Computed values

InSb2Te4 [Cmcm]
functional: r²SCAN+rVV10
In 5s projected DOS at the Fermi level (states/eV per In atom): 0.47
In 5p projected DOS at the Fermi level (states/eV per In atom): 0.12
Sb 5s projected DOS at the Fermi level (states/eV per Sb atom): 0.064
Sb 5p projected DOS at the Fermi level (states/eV per Sb atom): 0.20
Te 5s projected DOS at the Fermi level (states/eV per Te atom): 0.020
Te 5p projected DOS at the Fermi level (states/eV per Te atom): 0.35

Sc4RuCu2 [R-3m]
functional: DFT (r2SCAN)
Sc 3d projected DOS at the Fermi level (states/eV per Sc atom): 0.78
Ru 4d projected DOS at the Fermi level (states/eV per Ru atom): 0.32
Cu 3d projected DOS at the Fermi level (states/eV per Cu atom): 0.11

triclinic Ta$_{4}$Ti$_{3}$W$_{2}$ [P$\bar{1}$]
functional: DFT (r2SCAN)
Ti 3d projected DOS at the Fermi level (states/eV per Ti atom): 1.33
Ta 5d projected DOS at the Fermi level (states/eV per Ta atom): 0.79
W 5d projected DOS at the Fermi level (states/eV per W atom): 0.58

tetragonal CuGaPd$_{6}$ [P4/mmm]
functional: DFT (r2SCAN)
Pd 4d projected DOS at the Fermi level (states/eV per Pd atom): 1.06
Cu 3d projected DOS at the Fermi level (states/eV per Cu atom): 0.24
Ga 4s projected DOS at the Fermi level (states/eV per Ga atom): 0.18
Ga 4p projected DOS at the Fermi level (states/eV per Ga atom): 0.18

cubic Ag$_{5}$Y [F$\bar{4}$3m]
functional: DFT (r2SCAN)
Y 4d projected DOS at the Fermi level (states/eV per Y atom): 1.33
Ag 4d projected DOS at the Fermi level (states/eV per Ag atom): 0.075

orthorhombic InNiZr [Pmma]
functional: DFT (r2SCAN)
Zr 4d projected DOS at the Fermi level (states/eV per Zr atom): 0.56
Ni 3d projected DOS at the Fermi level (states/eV per Ni atom): 0.29
In 5s projected DOS at the Fermi level (states/eV per In atom): 0.012
In 5p projected DOS at the Fermi level (states/eV per In atom): 0.14

tetragonal Au$_{3}$Cu$_{2}$V [P4/mmm]
functional: DFT (r2SCAN)
V 3d projected DOS at the Fermi level (states/eV per V atom): 0.86
Cu 3d projected DOS at the Fermi level (states/eV per Cu atom): 0.088
Au 5d projected DOS at the Fermi level (states/eV per Au atom): 0.089

monoclinic CeCrP2N6 [C2/c, #15]
functional: DFT (r2SCAN)
Ce 5d projected DOS at the Fermi level (states/eV per Ce atom): 0.025
Ce 4f projected DOS at the Fermi level (states/eV per Ce atom): 0.32
Cr 3d projected DOS at the Fermi level (states/eV per Cr atom): 0.75
P 3p projected DOS at the Fermi level (states/eV per P atom): 0.013
N 2p projected DOS at the Fermi level (states/eV per N atom): 0.14

cubic B$_{3}$Co$_{10}$Ga [Fm$\bar{3}$m]
functional: DFT (r2SCAN)
Co 3d projected DOS at the Fermi level (states/eV per Co atom): 1.15
Ga 4s projected DOS at the Fermi level (states/eV per Ga atom): 0.068
Ga 4p projected DOS at the Fermi level (states/eV per Ga atom): 0.25
B 2p projected DOS at the Fermi level (states/eV per B atom): 0.17

Hf3NiCu2 [Cmmm]
functional: DFT (r2SCAN)
Hf 5d projected DOS at the Fermi level (states/eV per Hf atom): 1.40
Ni 3d projected DOS at the Fermi level (states/eV per Ni atom): 0.62
Cu 3d projected DOS at the Fermi level (states/eV per Cu atom): 0.21

cubic Cu$_{2}$HfMg [Fm$\bar{3}$m]
functional: DFT (r2SCAN)
Hf 5d projected DOS at the Fermi level (states/eV per Hf atom): 0.93
Cu 3d projected DOS at the Fermi level (states/eV per Cu atom): 0.11

orthorhombic Pd$_{3}$RhSb$_{2}$ [Ibam]
functional: DFT (r2SCAN)
Rh 4d projected DOS at the Fermi level (states/eV per Rh atom): 0.53
Pd 4d projected DOS at the Fermi level (states/eV per Pd atom): 0.27
Sb 5s projected DOS at the Fermi level (states/eV per Sb atom): 0.043
Sb 5p projected DOS at the Fermi level (states/eV per Sb atom): 0.46